DFT results

compound & symmetry & method & result \\
\hline
Cs$_{3}$NaRu$_{2}$O$_{8}$ & #164 & r²SCAN & unit cell volume 281.1 Å³; number of formula units Z 1; volume per atom 20.08 Å³ \\
CuAu-ordered AlGaN2 & P-4m2 & SevenNet-l3i5 (machine-learned potential) & unit cell volume (4 atoms) 44.66 Å³ \\
Ni$_{3}$Ge$_{2}$ & #51 & MACE-MPA-0 (machine-learned potential) & unit cell volume 129.7 Å³; number of atoms in the cell 10; volume per atom 12.97 Å³ \\
TaMo$_{5}$HTe$_{8}$ & #144 & r²SCAN & unit cell volume 1123 Å³; number of formula units Z 3 \\
B1 iron monoxide & - & r²SCAN+rVV10 & unit cell volume (Z = 4) 75.84 Å³; volume per atom 9.480 Å³ \\
ScV6Ge6 & P6/mmm & r²SCAN & unit cell volume 194.7 Å³; number of formula units Z 1; volume per atom 14.98 Å³ \\
Pb$_{4}$MgS$_{2}$Se$_{3}$ & #166 & HSE06 & unit cell volume (hexagonal axes, 30 atoms) 793.3 Å³ \\
Cd$_{3}$ZnTe$_{4}$ & #156 & PW91 & unit cell volume 273.1 Å³; number of formula units Z 1 \\
BaLa$_{2}$O$_{4}$ & #9 & r²SCAN+rVV10 & unit cell volume 483.3 Å³; number of formula units Z 4; volume per atom 17.26 Å³ \\
cubic Laves phase TmPt$_{2}$ & - & revPBE & unit cell volume 453.4 Å³; number of atoms in the cell 24; volume per atom 18.89 Å³ \\
Si$_{3}$S$_{7}$ & #2 & r²SCAN+rVV10 & unit cell volume (Z = 2) 498.4 Å³; volume per atom 24.92 Å³ \\
Ge$_{3}$BrCl$_{5}$ & #12 & r²SCAN+rVV10 & unit cell volume (36 atoms) 983.2 Å³ \\
Mg2CuAl & P63/mmc & PET-OMat-S (machine-learned potential) & unit cell volume 140.4 Å³; number of formula units Z 2 \\
NaAlS$_{2}$ & #119 & HSE06 & unit cell volume 162.3 Å³; number of formula units Z 2; volume per atom 20.28 Å³ \\
C15 PuCo$_{2}$ & - & r²SCAN & unit cell volume 364.3 Å³; number of atoms in the cell 24 \\
PbSiGe$_{2}$ & #115 & optB86b-vdW & unit cell volume (4 atoms) 107.6 Å³; volume per atom 26.91 Å³ \\